| Compound | Space group | Theory | Remark | Result |
|---|---|---|---|---|
| La3ThN4 | Pm-3m | GGA-PBE | - | unit-cell volume (8 atoms) 145.9 Å³; volume per atom 18.24 Å³ |
| TaOIBr | C2/m | r2SCAN+rVV10 | - | cell volume 401.9 Å³; number of atoms in the cell 16 |
| Sc2Ni6Ge | C2/m | GGA-PBEsol | - | volume of the conventional unit cell 234.2 Å³; number of formula units Z 2; volume per atom 13.01 Å³ |
| tetragonal Ru<sub>2</sub>ZrGa | P4/mmm | r2SCAN meta-GGA | - | unit cell volume 61.08 Å³; number of formula units Z 1 |
| tetragonal NbZn<sub>2</sub>Ga | P4/mmm | r2SCAN meta-GGA | - | unit cell volume 59.88 Å³; number of atoms in the cell 4 |
| tetragonal La<sub>2</sub>Ni<sub>4</sub>Ge<sub>3</sub>Si | P-4m2 | r2SCAN meta-GGA | - | unit cell volume (10 atoms) 168.2 Å³ |
| monoclinic Zr<sub>2</sub>CuAs | P2<sub>1</sub>/m | r2SCAN meta-GGA | - | conventional cell volume (8 atoms) 144.2 Å³ |
| Cu2NiAlS4 | P-42m | r2SCAN meta-GGA | - | volume of the conventional unit cell 142.6 Å³; number of formula units Z 1 |
| Sc4Zn3CdSn4 | Imm2 | N12 | - | unit cell volume 476.3 Å³; number of formula units Z 2; volume per atom 19.85 Å³ |
| tetragonal LiCu<sub>2</sub>P<sub>2</sub> | I4/mmm | r2SCAN+rVV10 | - | conventional cell volume 140.0 Å³; number of atoms in the cell 10; volume per atom 14.00 Å³ |
| TiPdAs | Pnma | r2SCAN meta-GGA | - | conventional cell volume (12 atoms) 188.5 Å³ |
| Al2Cu | P-3m1 | PET-MAD-S 1.6 (machine-learned potential) | - | cell volume V 42.72 Å³; number of formula units Z 1 |
| 3R-TaSe<sub>2</sub> | - | rev-vdW-DF2 | - | unit cell volume (hexagonal axes, 9 atoms) 201.9 Å³ |
| Ta4Ga2C | Pbam | GGA-PBEsol | - | unit-cell volume (14 atoms) 216.8 Å³; volume per atom 15.49 Å³ |
| HfVSe4 | C2/m | PBE+D3(BJ) | - | volume of the unit cell (Z = 2) 259.6 Å³ |
| rhombohedral Bi | - | PBE0 | - | volume of the conventional unit cell (hexagonal axes) 217.4 Å³; number of atoms in the cell 6; volume per atom 36.24 Å³ |
| Sr2CoZnO2Se2 | P3m1 | GGA-PBEsol | not the ground state | volume of the conventional unit cell 156.9 Å³; number of formula units Z 1 |
| cubic perovskite CaVO<sub>3</sub> | - | GGA-PBEsol | - | volume of the unit cell 52.93 Å³; number of formula units Z 1 |
| Hf3ZrCr2Mn6 | R3m | SevenNet-0 (machine-learned potential) | - | cell volume (hexagonal axes, 36 atoms) 518.4 Å³ |
| V2ReAl2Si4 | C222 | GGA-PBEsol | - | unit cell volume (18 atoms) 236.3 Å³; volume per atom 13.13 Å³ |
| triclinic AuSO<sub>4</sub> | P-1 | r2SCAN+rVV10 | - | unit cell volume (12 atoms) 169.4 Å³; volume per atom 14.12 Å³ |
| Ba2AuN | R3m, no. 160 | r2SCAN meta-GGA | - | cell volume V (hexagonal axes, Z = 3) 336.9 Å³ |
| triclinic LiGeBr<sub>3</sub> | P1 | r2SCAN meta-GGA | - | cell volume 147.8 Å³; number of formula units Z 1 |
| orthorhombic LuNbO<sub>4</sub> | Cmcm | GGA-PBE | - | conventional cell volume 386.6 Å³; number of atoms in the cell 24 |